Within DFT (r2SCAN), intermetallic MgCuAl3 (Pnma) is found to have a states at the Fermi level per eV per atom of its element (Cu 3d) of 0.058 and a states at the Fermi level per eV per atom of its element (Al 3p) of 0.25.

Sr3Rh2Ga9 (Immm) was studied in DFT (r2SCAN), where its states at the Fermi level per eV per atom of its element (Sr 4d) equals 0.29, its states at the Fermi level per eV per atom of its element (Rh 4d) equals 0.42, its states at the Fermi level per eV per atom of its element (Ga 4s) equals 0.038 and its states at the Fermi level per eV per atom of its element (Ga 4p) equals 0.26.

Y3NiAl3Ge2 (yttrium nickel aluminum germanide) (P-62m) was studied in DFT (r2SCAN), where its states at the Fermi level per eV per atom of its element (Y 4d) equals 0.59, its states at the Fermi level per eV per atom of its element (Ni 3d) equals 0.77, its states at the Fermi level per eV per atom of its element (Al 3p) equals 0.27, its states at the Fermi level per eV per atom of its element (Ge 4s) equals 0.036 and its states at the Fermi level per eV per atom of its element (Ge 4p) equals 0.19.

Ti5VC4 (C2/m) was studied in DFT (r2SCAN), where its states at the Fermi level per eV per atom of its element (Ti 3d) equals 1.03, its states at the Fermi level per eV per atom of its element (V 3d) equals 0.64 and its states at the Fermi level per eV per atom of its element (C 2p) equals 0.11.